{"formula": "CsMg4SbBi2", "sg": "No. 123", "xc": "LDA", "unit cell volume (Z = 1) [Å³]": 245.9}
{"formula": "Li6ZnI8", "sg": "Fm-3m", "xc": "r²SCAN+rVV10", "unit cell volume (Z = 4) [Å³]": 1667}